orthorhombic La2InGe2 in Pbam, orthorhombic was studied in r2SCAN, where its zz component of the In electric-field-gradient tensor in its principal axis system equals -10.1 ×10²¹ V/m², its (Vxx − Vyy)/Vzz at the In site equals 0.65, its In quadrupolar coupling magnitude equals 189 MHz and its highest nuclear quadrupole resonance frequency of indium equals 30.4 MHz.
Within r2SCAN, Ti2Mo3Si4 in Pnma is found to have a DOS at EF of 0.59 per eV per atom.
a film of face-centered cubic Pb(111) on cubic SnF3(111) was studied in r2SCAN+rVV10 with HSE06 band edges (remark: this method failed a lab check: a barrier's change between two metals on one substrate), where its Schottky barrier Φn equals 1.04 eV and its Schottky barrier Φp equals 2.93 eV.
Within r2SCAN, tetragonal YZrPt6 in P4/mmm, tetragonal is found to have a DOS at EF of 0.40 per eV per atom.
Within r2SCAN+rVV10, PdPt4Te8 in R-3m is found to have a ρλ along the worst axis of 29.1 ×10⁻¹⁶ Ω m².
Within r2SCAN+rVV10, tetragonal ordered Hg0.8Zn0.2S in I-4m2, tetragonal is found to have a volume per atom of 24.2 Å³ per atom.
The (100) surface of CaPbO3 in Pnma (8.9 Å film) was studied in LDA, where its surface electron affinity χ equals 5.61 eV.
Within r2SCAN+rVV10 shifted to the HSE06 gap, Pb2Cu(OH)4Cl2 in P4mm is found to have a n(0) of 1.86, an ion-clamped dielectric constant of 3.46, a refractive index at 589 nm of 1.89, a birefringence Δn at long wavelengths of 0.064, a Δn at 589 nm of 0.074 and an Abbe number of 37. When Pb2Cu(OH)4Cl2 (P4mm) is measured, the refractive index is 1.98 (diaboleite, single crystal).